DFT results

With DFT-r2SCAN, we obtain for the Ta5S8(0001) surface (P63/mmc, hexagonal) (terminated by half a plane of Ta over 4 S) a surface formation energy of 1.00 J/m².

Calculations on the CrNb8Mo3O32(100) surface (P1, triclinic) (ISPIN = 1) with DFT-r2SCAN yield a surface formation energy of 0.76 J/m².